| crystal | symmetry | case | functional | remark | result |
|---|---|---|---|---|---|
| monoclinic TaInO4 | - | indium self-interstitial (In(i)) | r2SCAN with HSE06 band edges | further charges may be stable | (+3/+1) CTL above the VBM 3.84 eV; (+3/+1) CTL below the CBM 1.46 eV |
| CuNbS3 | Pnma | interstitial Nb | r2SCAN with HSE06 band edges | further charges may be stable | (+5/+4) CTL above the VBM 0.25 eV; (+5/+4) CTL below the CBM 0.76 eV; (+4/+3) CTL above the VBM 0.52 eV; (+4/+3) CTL below the CBM 0.49 eV |
| baddeleyite (ZrO2) | - | hafnium-gallium pair (Hf(Zr)–Ga(Zr)) | DFT-HSE06 | the host may rearrange around Ga_Zr–Hf_Zr(+1); the host may rearrange around Ga_Zr–Hf_Zr(+2) | (+2/+1) CTL above the VBM 0.26 eV; (+2/+1) CTL below the CBM 4.95 eV |
| MgHgSe2 | P3m1 | interstitial Se | r2SCAN+rVV10 with HSE06 band edges | - | (+2/+1) CTL above the VBM 0.35 eV; (+2/+1) CTL below the CBM 0.80 eV; (+1/0) CTL above the VBM 0.41 eV; (+1/0) CTL below the CBM 0.73 eV |
| InCuGeSe4 | I-4 | antisite indium on the copper sublattice (In(Cu)) | DFT-HSE06 | further charges may be stable | (+2/0) CTL above the VBM 1.26 eV; (+2/0) CTL below the CBM 0.47 eV |
| WBaO4-II | - | oxygen-site fluorine (F(O)), 4e site (0.14, 0.75, 0.71) | r2SCAN with HSE06 band edges | further charges may be stable | (+1/0) CTL above the VBM 3.82 eV |
| rutile GeO2 | P4_2/mnm | silicon-nitrogen pair (Si(Ge)–N(O)) | DFT-HSE06 | N_O–Si_Ge(+4) has rearranged away from the named sites | (+4/0) CTL above the VBM 0.80 eV; (+4/0) CTL below the CBM 2.94 eV |
| melt-quenched amorphous La2Si2O7 | - | platinum at an interstitial site (Pt(i)), arithmetic mean over sites | DFT-r2SCAN | the same calculation in HSE06 failed its lab check; a learned potential made the glass | (+2/0) CTL above the VBM 1.90 eV |